Computed values

Calculations on ZrTa2TiSi2 (Cm) with DFT-r2SCAN yield a unit cell volume of 199.2 Å³ and a number of formula units Z of 2.

With DFT-r2SCAN, we obtain for trigonal Li14Cd2O9 (P-3) a unit cell volume of 246.7 Å³ and a number of atoms in the cell of 25.

With r2SCAN+U, we obtain for ilmenite-type manganese metagermanate (R-3) a unit cell volume (hexagonal axes, 30 atoms) of 314.1 Å³.

With PET-OMAD-S (machine-learned potential), we obtain for AuIn3Bi3 (I4mm) (remark: doubtful: it relaxed to a cell whose proportions differ from the given one's by over 8%) a unit cell volume (Z = 2) of 366.9 Å³.

Calculations on trigonal Ti3Ta3Al2C4 (P-3m1) with DFT-PBE yield a unit cell volume of 156.8 Å³ and a number of atoms in the cell of 12.

Calculations on trigonal Zn3Ga3Te2SeI3 (P31m) with rVV10 yield a unit cell volume (12 atoms) of 374.6 Å³.

With PET-OMat-S (machine-learned potential), we obtain for cubic TaW2Mo (F-43m) a unit cell volume (Z = 4) of 263.5 Å³.

Calculations on orthorhombic MnFeGa (Pnma) with DFT-r2SCAN yield a unit cell volume of 158.5 Å³ and a number of formula units Z of 4.